DFT results

F12Fe2Pb3 (P-1) by r²SCAN+U => energy above the convex hull 0.0 meV/atom, mass per unit volume 6.66 g cm⁻³, ΔEf with SOC -2.557 eV per atom
monolayer HfS2 in contact with NbN(100) by r²SCAN+rVV10 with HSE06 band edges (remark: this method failed a lab check: a barrier's change between two contacts, against spectra) => n-type Schottky barrier height 0.251 eV, p-type Schottky barrier height 1.802 eV
IO8P2U (C2/m) by DFT-r2SCAN => dNN(P–O) 1.51 angstrom, dNN(U–O) 2.14 angstrom, dNN(O–I) 2.19 angstrom
Co10CrGe5Ti4 (R-3m) by DFT-r2SCAN => 3d-projected local density of states at the Fermi level per eV per titanium atom 0.38, 3d-projected local density of states at the Fermi level per eV per chromium atom 0.87, 3d-projected local density of states at the Fermi level per eV per cobalt atom 0.17, 4s-projected local density of states at the Fermi level per eV per germanium atom 0.012, 4p-projected local density of states at the Fermi level per eV per germanium atom 0.11
OZn (P4_2/mnm) by r²SCAN with spin–orbit coupling => spin splitting of the valence band 0.00 meV, spin-splitting parameter α of the valence band 0.00 eV Å, spin splitting ΔCB 0.00 meV, spin-splitting parameter α of the conduction band 0.00 eV Å
rhombohedral CaCN2(01-12) on a trigonal Te(10-10) substrate by r²SCAN+rVV10 => interface separation energy 0.287 J m-2, shortest nearest-neighbour distance across the interface 3.13 angstrom, interfacial dipole -0.304 eV
Ag5Al (P4/mmm), +1.5% uniaxial deformation along [100], cell otherwise fixed by DFT-r2SCAN (remark: without LO-TO splitting) => highest optical phonon frequency at Γ 235 cm^-1
La2Cu4Ge3As (P4mm) by DFT-r2SCAN => 5d-projected local density of states at the Fermi level per eV per lanthanum atom 0.17, 4f-projected local density of states at the Fermi level per eV per lanthanum atom 0.055, 3d-projected local density of states at the Fermi level per eV per copper atom 0.055, 4s-projected local density of states at the Fermi level per eV per germanium atom 0.011, 4p-projected local density of states at the Fermi level per eV per germanium atom 0.17, 4s-projected local density of states at the Fermi level per eV per arsenic atom 0.008